[GGA-PBEsol] KAg3Br4 (space group Pm-3m) (remark: doubtful: the cell and its end members may not have kept one structure): mixing enthalpy with respect to Fm3̄m AgBr and Fm3̄m KBr = 80.00 meV atom⁻¹
[GGA-PBEsol] cubic K₃AgBr₄ (space group Pm3̄m, no. 221) (remark: doubtful: the cell and its end members may not have kept one structure): mixing enthalpy with respect to Fm3̄m AgBr and Fm3̄m KBr = 76.67 meV atom⁻¹